First-principles data

AlGaHgTeSe3 [P1] by r²SCAN -> mean distance from Se to its 3 nearest neighbours 2.514 Å